## Sr$_{4}$CaCdO$_{6}$ [C2/m, monoclinic]
OFR2 results
unit cell volume (24 atoms): 375.2 Å³

## Fe$_{3}$Ni$_{3}$Ge$_{2}$ [P$\bar{4}$m2, tetragonal]
r²SCAN results
volume of the unit cell: 93.92 Å³
number of formula units Z: 1
volume per atom: 11.74 Å³

## GaAlO$_{3}$ [R32, rhombohedral]
GGA-PBE results
volume of the unit cell (hexagonal axes): 284.1 Å³
number of atoms in the cell: 30
volume per atom: 9.471 Å³

## Ti$_{2}$FeIr [P4/mmm, tetragonal]
GGA-PBEsol results
unit cell volume (Z = 1): 54.20 Å³

## Ni$_{3}$GeS [Pmc2$_{1}$, orthorhombic]
GGA-PBEsol results
conventional cell volume: 132.3 Å³
number of atoms in the cell: 10
volume per atom: 13.23 Å³

## NiRhGa [P$\bar{3}$m1, trigonal]
r²SCAN results
unit cell volume (Z = 2): 75.96 Å³

## W$_{3}$MoSe$_{12}$ [P4mm, tetragonal]
PET-MAD-S 1.6 (machine-learned potential) results
remark: doubtful: it relaxed to a cell whose proportions differ from the given one's by over 8%
conventional cell volume: 516.3 Å³
number of formula units Z: 1
volume per atom: 32.27 Å³

## Ca$_{2}$CrNbO$_{6}$ [P2$_{1}$/c, monoclinic]
r2SCAN+U results
cell volume: 229.4 Å³
number of atoms in the cell: 20
volume per atom: 11.47 Å³

## Ba$_{2}$CuSi$_{2}$P [P3m1, trigonal]
r2SCAN+rVV10 results
unit-cell volume: 144.2 Å³
number of atoms in the cell: 6

## Sc2TaMnC4 [P63/mmc]
r²SCAN results
unit cell volume: 178.2 Å³
number of atoms in the cell: 16
volume per atom: 11.14 Å³

## rock-salt LuTe [Fm-3m]
PBE+D3(BJ) results
conventional cell volume: 213.5 Å³
number of atoms in the cell: 8

## YAgTe$_{2}$ [P$\bar{3}$m1, trigonal]
r2SCAN+rVV10 results
unit-cell volume (8 atoms): 246.0 Å³

## GeTe [F-43m]
LDA results
volume of the conventional unit cell: 285.5 Å³
number of atoms in the cell: 8
volume per atom: 35.69 Å³

## L12 Pd$_{3}$Sn
GGA-PBEsol results
conventional cell volume (4 atoms): 62.79 Å³

## Y$_{2}$Zr$_{6}$N$_{9}$ [P$\bar{3}$1m, trigonal]
r²SCAN results
unit cell volume: 226.3 Å³
number of atoms in the cell: 17

## LaCoSbO [P4/nmm]
r²SCAN results
conventional cell volume (8 atoms): 156.2 Å³
volume per atom: 19.52 Å³